Calculated properties

We ran r2SCAN+D4 on Ga1 I1 Tb1 (P-3m1) and found that its interlayer sliding barrier is 0.90 meV Å⁻² and its interlayer sliding barrier (at the harder gap if there are two) is 0.90 meV Å⁻². We ran HSE06 hybrid DFT on YAuTe2 (P-421m) and found that its calculated minimum direct band gap is 0.85 eV, its calculated energy gap including spin-orbit interaction is 0.60 eV and its calculated direct band gap with SOC is 0.60 eV. We ran r2SCAN+rVV10 on Ba1 Ca2 Ir1 (Cmcm) and found that its calculated VBM–CBM gap is 0.0 eV. We ran r2SCAN+rVV10 on In1 Sb1 Te2 (R3m) and found that its occupation n_5s per In atom is 1.8, its indium 5s band centre (filled states only, Fermi level at zero) is -4.16 eV, its occupation n_5p per In atom is 1.3, its occupation n_5s per Sb atom is 1.9, its antimony 5s band centre (filled states only, Fermi level at zero) is -9.27 eV and its occupation n_5p per Sb atom is 2.7.